Calculated properties

We ran r²SCAN on MgZnGe in P4/nmm and found that its L* value is 79, its CIELAB a* is -1, its CIE 1976 b* coordinate is -11 and its C*$_{ab}$ is 11.

When Sc$_{4}$TiPd$_{5}$ in P4/mmm is calculated with r²SCAN, the L* value is 71, the CIELAB a* is 11, the CIE 1976 b* coordinate is 21 and the C*$_{ab}$ is 24.

When Zr$_{2}$NiPdCu$_{2}$Ga$_{2}$ in P-4m2 is calculated with r²SCAN, the L* value is 72, the CIELAB a* is 3, the CIE 1976 b* coordinate is -1 and the C*$_{ab}$ is 3.

We ran r²SCAN on Ag3S2Br2 in C2/m and found that its L* value is 40, its CIELAB a* is 5, its CIE 1976 b* coordinate is -12 and its C*$_{ab}$ is 13.

When Ba$_{2}$Pt$_{3}$AgSi$_{4}$ in P-4m2 is calculated with r²SCAN, the L* value is 80, the CIELAB a* is 0.00, the CIE 1976 b* coordinate is 13 and the C*$_{ab}$ is 13.

We ran r²SCAN on TiW$_{2}$B$_{2}$ in P4/mbm and found that its L* value is 80, its CIELAB a* is -2, its CIE 1976 b* coordinate is 4 and its C*$_{ab}$ is 5.

When Sr$_{2}$TaNbO$_{6}$ in Fm-3m is calculated with r²SCAN, the L* value is 53, the CIELAB a* is 45, the CIE 1976 b* coordinate is 37 and the C*$_{ab}$ is 58.

When Sr$_{2}$Zn$_{3}$ in Cmce is calculated with r²SCAN, the L* value is 86, the CIELAB a* is 0.00, the CIE 1976 b* coordinate is 10 and the C*$_{ab}$ is 10.

When SrRu2Ga2B in P4/mmm is calculated with r²SCAN, the L* value is 70, the CIELAB a* is -3, the CIE 1976 b* coordinate is 3 and the C*$_{ab}$ is 5.

When ZrMnRu2 in P4/mmm is calculated with r²SCAN, the L* value is 77, the CIELAB a* is 0.00, the CIE 1976 b* coordinate is 0.00 and the C*$_{ab}$ is 0.00.

We ran r²SCAN on Ca$_{3}$Ni$_{2}$Zn$_{7}$ in R-3m and found that its L* value is 83, its CIELAB a* is -1, its CIE 1976 b* coordinate is -2 and its C*$_{ab}$ is 2.

We ran r²SCAN on Fe$_{3}$Zn$_{5}$ in Cmmm and found that its L* value is 76, its CIELAB a* is 2, its CIE 1976 b* coordinate is 2 and its C*$_{ab}$ is 3.

We ran r²SCAN on Y$_{3}$InN in Pm-3m and found that its L* value is 77, its CIELAB a* is 4, its CIE 1976 b* coordinate is 0.00 and its C*$_{ab}$ is 4.

When Ti3Nb3Si2 in R32 is calculated with r²SCAN, the L* value is 80, the CIELAB a* is -1, the CIE 1976 b* coordinate is 6 and the C*$_{ab}$ is 6.

When CrB-type LuGa is calculated with r²SCAN, the L* value is 75, the CIELAB a* is -2, the CIE 1976 b* coordinate is 7 and the C*$_{ab}$ is 8.

We ran r2SCAN+rVV10 on Y6Bi3SbSe2 in C2/m and found that its L* value is 66, its CIELAB a* is 2, its CIE 1976 b* coordinate is -4 and its C*$_{ab}$ is 4.